With r²SCAN, we obtain for monoclinic Na₄Cd₂Si₃O₁₀ (C2/c, No. 15) (T = 600 K) a lattice contribution to the thermal conductivity parallel to a of 1.3 W m-1 K-1, a lattice thermal conductivity along the b axis of 1.3 W m-1 K-1 and a lattice thermal conductivity κl in the c direction of 1.7 W m-1 K-1.

Calculations on monoclinic Ba₂ZnBiAs (P2₁/m, No. 11) (T = 300 K) with r²SCAN+rVV10 yield a lattice contribution to the thermal conductivity parallel to a of 0.75 W m-1 K-1, a lattice thermal conductivity along the b axis of 2.2 W m-1 K-1 and a lattice thermal conductivity κl in the c direction of 0.90 W m-1 K-1.